Computed values

Ce3Sn5 [Cmcm, orthorhombic]
functional: DFT-r2SCAN
relative change in magnetic moment per unit volumetric strain, (dM/M)/(dV/V): 0.59
bulk modulus −V(∂P/∂V): 56.4 GPa

Lu2Co12P7 [P-6, hexagonal]
functional: DFT-r2SCAN
relative change in magnetic moment per unit volumetric strain, (dM/M)/(dV/V): 2.22
bulk modulus −V(∂P/∂V): 210 GPa

Y2ZnAs [Amm2, orthorhombic]
functional: DFT-r2SCAN
relative change in magnetic moment per unit volumetric strain, (dM/M)/(dV/V): -1.08
bulk modulus −V(∂P/∂V): 78.2 GPa

Ca2RuSnN [P4/mmm]
functional: DFT-r2SCAN
relative change in magnetic moment per unit volumetric strain, (dM/M)/(dV/V): 5.78
bulk modulus −V(∂P/∂V): 65.6 GPa

NiAsO2 [R-3m, rhombohedral]
functional: r²SCAN+U
relative change in magnetic moment per unit volumetric strain, (dM/M)/(dV/V): 0.17
bulk modulus −V(∂P/∂V): 134 GPa

Fe4Co3 [C2/m, monoclinic]
functional: DFT-r2SCAN
relative change in magnetic moment per unit volumetric strain, (dM/M)/(dV/V): 0.41
bulk modulus −V(∂P/∂V): 196 GPa

florenskyite (TiFeP)
functional: DFT-r2SCAN
relative change in magnetic moment per unit volumetric strain, (dM/M)/(dV/V): 2.42
bulk modulus −V(∂P/∂V): 166 GPa

TaMn3Ni12 [P4/mmm, tetragonal]
functional: DFT-r2SCAN
relative change in magnetic moment per unit volumetric strain, (dM/M)/(dV/V): 0.75
bulk modulus −V(∂P/∂V): 197 GPa

YScC [P21/m, monoclinic]
functional: r²SCAN+rVV10
relative change in magnetic moment per unit volumetric strain, (dM/M)/(dV/V): 0.55
bulk modulus −V(∂P/∂V): 68.9 GPa

Sr8Mg2Ga [C2/m, monoclinic]
functional: DFT-r2SCAN
relative change in magnetic moment per unit volumetric strain, (dM/M)/(dV/V): 0.37
bulk modulus −V(∂P/∂V): 16.1 GPa

Ti3V3Ga2 [R32, rhombohedral]
functional: DFT-r2SCAN
relative change in magnetic moment per unit volumetric strain, (dM/M)/(dV/V): 2.17
bulk modulus −V(∂P/∂V): 124 GPa

MgTi2In2 [P4/mbm, tetragonal]
functional: DFT-r2SCAN
relative change in magnetic moment per unit volumetric strain, (dM/M)/(dV/V): 1.89

V12Al3Sn [Pmmm, orthorhombic]
functional: DFT-r2SCAN
relative change in magnetic moment per unit volumetric strain, (dM/M)/(dV/V): 8.43

RbKFe2P2 [P4mm]
functional: r²SCAN+rVV10
relative change in magnetic moment per unit volumetric strain, (dM/M)/(dV/V): 0.31
bulk modulus −V(∂P/∂V): 12.9 GPa

CrNi7 [Fm-3m, cubic]
functional: DFT-r2SCAN
relative change in magnetic moment per unit volumetric strain, (dM/M)/(dV/V): 1.26
bulk modulus −V(∂P/∂V): 202 GPa

Fe2Rh3 [I4/mmm]
functional: DFT-r2SCAN
relative change in magnetic moment per unit volumetric strain, (dM/M)/(dV/V): 0.27
bulk modulus −V(∂P/∂V): 218 GPa

Zr5Co4Pt [P4/mmm, tetragonal]
functional: DFT-r2SCAN
relative change in magnetic moment per unit volumetric strain, (dM/M)/(dV/V): 1.67
bulk modulus −V(∂P/∂V): 139 GPa

GdPd2Ge2 [I4/mmm, tetragonal]
functional: DFT-r2SCAN
relative change in magnetic moment per unit volumetric strain, (dM/M)/(dV/V): 0.04
bulk modulus −V(∂P/∂V): 119 GPa

NaFeP2O6F2 [P21/c, monoclinic]
functional: r²SCAN+U
relative change in magnetic moment per unit volumetric strain, (dM/M)/(dV/V): 0.00
bulk modulus −V(∂P/∂V): 48.7 GPa

La6SnP4 [Cmcm]
functional: r²SCAN+rVV10
relative change in magnetic moment per unit volumetric strain, (dM/M)/(dV/V): 0.84
bulk modulus −V(∂P/∂V): 64.5 GPa

CoRh2Pt5 [Fmmm, orthorhombic]
functional: DFT-r2SCAN
relative change in magnetic moment per unit volumetric strain, (dM/M)/(dV/V): 2.12
bulk modulus −V(∂P/∂V): 237 GPa

La2NiIr4As3 [P-4m2, tetragonal]
functional: DFT-r2SCAN
relative change in magnetic moment per unit volumetric strain, (dM/M)/(dV/V): 2.55
bulk modulus −V(∂P/∂V): 171 GPa

CeIr2Sn2 [P4/nmm, tetragonal]
functional: DFT-r2SCAN
relative change in magnetic moment per unit volumetric strain, (dM/M)/(dV/V): 0.69
bulk modulus −V(∂P/∂V): 135 GPa

V7Mo [R-3m]
functional: DFT-r2SCAN
relative change in magnetic moment per unit volumetric strain, (dM/M)/(dV/V): 9.22
bulk modulus −V(∂P/∂V): 168 GPa

Mn4GaSiC2 [P-6m2]
functional: DFT-r2SCAN
relative change in magnetic moment per unit volumetric strain, (dM/M)/(dV/V): 0.95
bulk modulus −V(∂P/∂V): 177 GPa

Cr3S4-type FeTi2S4 [C2/m]
functional: DFT-r2SCAN
relative change in magnetic moment per unit volumetric strain, (dM/M)/(dV/V): 1.85
bulk modulus −V(∂P/∂V): 71.4 GPa

Eu2Ni12P7 [P-6, hexagonal]
functional: DFT-r2SCAN
relative change in magnetic moment per unit volumetric strain, (dM/M)/(dV/V): 0.01
bulk modulus −V(∂P/∂V): 166 GPa

V4Cr3Pt [P4/mmm, tetragonal]
functional: DFT-r2SCAN
relative change in magnetic moment per unit volumetric strain, (dM/M)/(dV/V): 3.80
bulk modulus −V(∂P/∂V): 147 GPa

CoMn3(PO4)4 [Pm, monoclinic]
functional: r²SCAN+U
relative change in magnetic moment per unit volumetric strain, (dM/M)/(dV/V): 0.17
bulk modulus −V(∂P/∂V): 55.5 GPa

La4Al3Sn [Pmm2]
functional: DFT-r2SCAN
relative change in magnetic moment per unit volumetric strain, (dM/M)/(dV/V): -0.14
bulk modulus −V(∂P/∂V): 50.1 GPa

SrMnCoAs2 [I-4m2]
functional: DFT-r2SCAN
relative change in magnetic moment per unit volumetric strain, (dM/M)/(dV/V): 0.59
bulk modulus −V(∂P/∂V): 54.5 GPa

BaCa2VF8 [P2/m, monoclinic]
functional: r²SCAN+U
relative change in magnetic moment per unit volumetric strain, (dM/M)/(dV/V): 0.02
bulk modulus −V(∂P/∂V): 62.5 GPa